Crystal & Symmetry & System & Functional & Result \\
\hline
monoclinic Sn5Se7 & C2/m & - & HSE06 + spin-orbit coupling & Seebeck coefficient at zero doping and 600 K with 1/τ(E) ∝ DOS(E) 36 μV K⁻¹; Seebeck coefficient at zero doping and 900 K with 1/τ(E) ∝ DOS(E) 43 μV K⁻¹ \\
MnSeO4·5H2O & P-1 & - & r2SCAN+U+rVV10 & stiffness coefficient c11 63.3 GPa; stiffness coefficient c12 33.8 GPa; stiffness coefficient c13 24.5 GPa; stiffness coefficient c22 60.9 GPa; stiffness coefficient c23 22.1 GPa; stiffness coefficient c33 46.8 GPa \\
triclinic ZrF4·3H2O & P-1 & - & HSE & calculated energy gap 7.6 eV \\
tetragonal ZrTiPt2Si2 & P-4m2 & biaxially strained by -2.4% in the (100) plane, cell otherwise fixed & B1WC & calculated min. direct gap 2.021 eV \\